Task: estimate the r²SCAN+rVV10 with HSE06 band edges result for monoclinic PbTi₃O₇(001) grown on hexagonal MoS₂(0001).
Answer: E_v(film) - E_v(substrate) -0.627 eV and E_c(film) - E_c(substrate) 1.21 eV

Task: estimate the r²SCAN+U result for BiV₅O₁₀ [#12].
Answer: electron band mass 3.20 mₑ

Task: estimate the r²SCAN+rVV10 result for ZrSe₂ [#166].
Answer: mean force-constant self-term for Zr 147 N/m and mean force-constant self-term for Se 112 N/m

Q: What does r2SCAN give for TiRhSi [Pnma]?
A: The rms displacement u_rms of Ti along [100] at T = 298 K is 0.069 Å, the rms displacement of Ti along the b axis at 298 K is 0.085 Å, the rms displacement of Ti along c at 298 K is 0.072 Å, the rms displacement u_rms of Rh along [100] at T = 298 K is 0.063 Å, the rms displacement of Rh along the b axis at 298 K is 0.060 Å and the rms displacement of Rh along c at 298 K is 0.064 Å.